Computed values

| Compound | Space group | Method | Remark | Result |
|---|---|---|---|---|
| As₂Te₂S | R3̄m | G0W0@r2SCAN | - | computed band gap by G0W0 to which the spectrum is moved 0.93 eV; computed band gap by G0W0 0.93 eV |
| SrGa₂O₇B₂ | R32 | DFT-r2SCAN | has imaginary modes; without LO-TO splitting | highest zone-center phonon 1264 cm⁻¹ |
| AgPb2Nb3O10 | Imm2 | HSEsol | - | density 7.36 g/cm³ |
| CoCO3 | R-3c | revPBE | in its own antiferromagnetic order | magnetic moment 0.00 μB per atom |
| Zn₃Mg₃S₂Te₃Se | Cm | DFT-PBEsol | - | lowest optical phonon at the zone centre (negative if imaginary) 33.86 cm⁻¹; mean electronic relative permittivity 6.411; long-wavelength refractive index (mean over directions) 2.532 |
| CdIn2GeAs4 | I-42m | SG4 | - | volume 26.5 Å³ per atom |
| ordered In₂.₅Ga₀.₅F₄ | I4̄ | DFT-r2SCAN | - | largest electrons' part of the Pockels coefficient 0.83 pm/V |
| Nb₃HfO₆ | R3̄ | DFT-r2SCAN | - | mean phonon frequency (Hf) 163 cm-1; mean phonon frequency (Nb) 251 cm-1; mean phonon frequency (O) 446 cm-1 |